Calculated properties

[r²SCAN] V7S13 (R3) (remark: the magnetic order is undecided): total magnetic moment = 0.00 μB/formula unit
[r2SCAN+rVV10] RbHg2AsBr2 (P-4m2): total magnetic moment = 0.00 μB/formula unit
[r2SCAN+U] Ca2ZnFeO6 (R-3): total magnetic moment = 2.0 μB/formula unit
[r2SCAN+U] LiCoO2 (Cccm): total magnetic moment = 0.00 μB/formula unit
[optB86b-vdW] LaOs2SiP (I4mm): total magnetic moment = 0.00 μB/formula unit
[HSE06] Cu2BeO3 (I-4m2): total magnetic moment = 0.00 μB/formula unit
[r²SCAN] BaFe2OS2 (Pmmn): total magnetic moment = 0.00 μB/formula unit
[r²SCAN] Ba(IO3)2·H2O (C2/c): total magnetic moment = 0.00 μB/formula unit